DFT results

anti-CdI2-type dititanium monoxide (P-3m1, no. 164), +2% uniaxial deformation along [1-100], cell otherwise fixed | LDA | lowest optical phonon frequency at Γ (imaginary shown as negative) 146.5 1/cm
Cs2PdCl4 (caesium tetrachloropalladate(II)) (P4/mmm, no. 123) | r2SCAN+rVV10 | mean Bader charge on cesium atoms 0.87 e | mean Bader charge on palladium atoms 0.64 e | mean Bader charge on chlorine atoms -0.59 e
InLa2Si2 (Pbam, no. 55), (110) facet, terminated by In over Si | r2SCAN | outward shift δz of outer In atoms with respect to mid-slab -0.19 Å
BaCsPS4 (Pnma, no. 62) | r2SCAN+rVV10 | pressure coefficient of the band gap dE_g/dP -56.7 meV/GPa | theoretical ∂E_g/∂(ln V) 1.47 eV | theoretical direct-gap volume deformation potential a_V 1.44 eV | inverse volume compressibility 25.9 GPa